DFT results

Formula & Space group & Method & Magnetic moment per formula unit [μB] \\
\hline
Zn3Ga2Se6 & C2 & r2SCAN+rVV10 & 0.00 \\
Cu2Al & R3m & r2SCAN+D4 & 0.00 \\
SiH3F & P2_1/c, monoclinic & revPBE+D3 & 0.00 \\
CaHTeI & Pmn2_1, orthorhombic & r2SCAN+rVV10 & 0.00 \\
PbWO4 & P2_1/m, monoclinic & hybrid DFT (HSE06) & 0.00 \\
CuZr2N3 & R-3m, rhombohedral & DFT (r2SCAN) & 0.00 \\
RuOBr2 & Immm & r2SCAN+rVV10 & 0.00 \\
Sb2Se3 & P-3c1 & r2SCAN+D4 & 0.00 \\